[DFT (r2SCAN)] MgGa8 [I4/mmm, tetragonal]: energy above the ground-state hull = 119 meV per atom, cohesive energy per atom = 2.65 eV/atom, density of states at the Fermi energy = 0.35 per eV per atom, unenhanced Sommerfeld coefficient γ = 7.47 mJ/(mol K²), ρ_calc = 6.00 g cm⁻³
[DFT (r2SCAN)] Ba4PtSi3 [Pmm2]: energy above the ground-state hull = 91 meV per atom, cohesive energy per atom = 4.10 eV/atom, density of states at the Fermi energy = 0.48 per eV per atom, unenhanced Sommerfeld coefficient γ = 9.12 mJ/(mol K²), ρ_calc = 5.43 g cm⁻³, ΔH_f (incl. SOC) = -0.610 eV/atom
[DFT (r2SCAN)] NpAsS [P2_1/m, monoclinic]: energy above the ground-state hull = 0.0 meV per atom, cohesive energy per atom = 5.04 eV/atom, density of states at the Fermi energy = 0.11 per eV per atom, unenhanced Sommerfeld coefficient γ = 0.78 mJ/(mol K²), ρ_calc = 8.70 g cm⁻³, ΔH_f (incl. SOC) = -1.589 eV/atom
[DFT (r2SCAN)] ScV3Ru4 [P4/mmm, tetragonal]: energy above the ground-state hull = 37 meV per atom, cohesive energy per atom = 5.79 eV/atom, density of states at the Fermi energy = 0.86 per eV per atom, unenhanced Sommerfeld coefficient γ = 16.24 mJ/(mol K²), ρ_calc = 8.90 g cm⁻³
[r2SCAN+U] MnPaGe2O8 [I-4m2, tetragonal]: energy above the ground-state hull = 160 meV per atom, density of states at the Fermi energy = 0.05 per eV per atom, unenhanced Sommerfeld coefficient γ = 1.3 mJ/(mol K²), ρ_calc = 6.33 g cm⁻³, ΔH_f (incl. SOC) = -2.384 eV/atom
[DFT (r2SCAN)] CaGe2As2 [P4_2mc, tetragonal]: energy above the ground-state hull = 105 meV per atom, cohesive energy per atom = 3.59 eV/atom, density of states at the Fermi energy = 0.018 per eV per atom, unenhanced Sommerfeld coefficient γ = 0.20 mJ/(mol K²), ρ_calc = 4.62 g cm⁻³
[DFT (r2SCAN)] Ca2PdGa3 [Cm, monoclinic]: energy above the ground-state hull = 0.0 meV per atom, cohesive energy per atom = 3.49 eV/atom, density of states at the Fermi energy = 0.32 per eV per atom, unenhanced Sommerfeld coefficient γ = 4.44 mJ/(mol K²), ρ_calc = 5.30 g cm⁻³
[DFT (r2SCAN)] MgNi4Sn6 [I-42m]: energy above the ground-state hull = 89 meV per atom, cohesive energy per atom = 3.73 eV/atom, density of states at the Fermi energy = 0.41 per eV per atom, unenhanced Sommerfeld coefficient γ = 10.7 mJ/(mol K²), ρ_calc = 7.69 g cm⁻³, ΔH_f (incl. SOC) = -0.097 eV/atom
[DFT (r2SCAN)] Ta4Mo3Cr [P4/mmm, tetragonal]: energy above the ground-state hull = 49 meV per atom, cohesive energy per atom = 6.64 eV/atom, density of states at the Fermi energy = 0.72 per eV per atom, unenhanced Sommerfeld coefficient γ = 13.52 mJ/(mol K²), ρ_calc = 13.61 g cm⁻³, ΔH_f (incl. SOC) = -0.122 eV/atom
[DFT (r2SCAN)] Sr2Ni4InSb3 [P-4m2, tetragonal]: energy above the ground-state hull = 37 meV per atom, cohesive energy per atom = 3.77 eV/atom, density of states at the Fermi energy = 0.57 per eV per atom, unenhanced Sommerfeld coefficient γ = 13.5 mJ/(mol K²), ρ_calc = 7.22 g cm⁻³, ΔH_f (incl. SOC) = -0.540 eV/atom
[DFT (r2SCAN)] LiV4S8 [C2/m, monoclinic]: energy above the ground-state hull = 4 meV per atom, cohesive energy per atom = 4.52 eV/atom, density of states at the Fermi energy = 0.08 per eV per atom, unenhanced Sommerfeld coefficient γ = 2.5 mJ/(mol K²), ρ_calc = 3.28 g cm⁻³
[DFT (r2SCAN)] NdMn2 [Ama2]: energy above the ground-state hull = 27 meV per atom, density of states at the Fermi energy = 0.65 per eV per atom, unenhanced Sommerfeld coefficient γ = 4.56 mJ/(mol K²), ρ_calc = 6.59 g cm⁻³, net magnetic moment excluding 4f moments = 0.07 μB per formula unit